First-principles data

We ran r2SCAN shifted to the HSE06 gap on TaCuAg2S4 (No. 31) and found that its calculated absorption threshold measured from the band-gap energy is 0.37 eV, its E_onset (direct absorption, α = 10/μm) is 2.64 eV, its direct absorption coefficient at 589 nm is 0.00 per μm and its ideal PCE at 0.5 μm absorber thickness (direct transitions only) is 10.0 %.
When VMgN2 (No. 13) is calculated with r2SCAN shifted to the HSE06 gap, the calculated absorption threshold measured from the band-gap energy is 0.17 eV, the E_onset (direct absorption, α = 10/μm) is 1.93 eV and the ideal PCE at 0.5 μm absorber thickness (direct transitions only) is 25.6 %.
We ran r2SCAN+rVV10 shifted to the HSE06 gap on In2TlBr3 (No. 11) and found that its calculated absorption threshold measured from the band-gap energy is 0.20 eV, its E_onset (direct absorption, α = 10/μm) is 2.76 eV, its direct absorption coefficient at 589 nm is 0.00 per μm and its ideal PCE at 0.5 μm absorber thickness (direct transitions only) is 14.8 %.
When SnSr2AsP (No. 11) is calculated with r2SCAN+rVV10 shifted to the HSE06 gap, the calculated absorption threshold measured from the band-gap energy is 0.38 eV, the E_onset (direct absorption, α = 10/μm) is 2.07 eV, the direct absorption coefficient at 589 nm is 11 per μm and the ideal PCE at 0.5 μm absorber thickness (direct transitions only) is 17.3 %.
When rhodium tetrafluoride (No. 43) is calculated with r2SCAN shifted to the HSE06 gap, the calculated absorption threshold measured from the band-gap energy is 0.20 eV, the E_onset (direct absorption, α = 10/μm) is 2.09 eV, the direct absorption coefficient at 589 nm is 17 per μm and the ideal PCE at 0.5 μm absorber thickness (direct transitions only) is 16.3 %.
When BaCuSi2As3 (Pnma) is calculated with r2SCAN shifted to the HSE06 gap, the calculated absorption threshold measured from the band-gap energy is 0.75 eV, the E_onset (direct absorption, α = 10/μm) is 2.51 eV, the direct absorption coefficient at 589 nm is 2.4 per μm and the ideal PCE at 0.5 μm absorber thickness (direct transitions only) is 14.8 %.
We ran r2SCAN+rVV10 shifted to the HSE06 gap on SrTeS3 (No. 33) and found that its calculated absorption threshold measured from the band-gap energy is 0.08 eV, its E_onset (direct absorption, α = 10/μm) is 2.66 eV, its direct absorption coefficient at 589 nm is 1.1 per μm and its ideal PCE at 0.5 μm absorber thickness (direct transitions only) is 20.2 %.
We ran r2SCAN+rVV10 shifted to the HSE06 gap on SnGe2Te2Se (No. 36) and found that its calculated absorption threshold measured from the band-gap energy is 0.63 eV, its E_onset (direct absorption, α = 10/μm) is 1.68 eV and its ideal PCE at 0.5 μm absorber thickness (direct transitions only) is 17.9 %.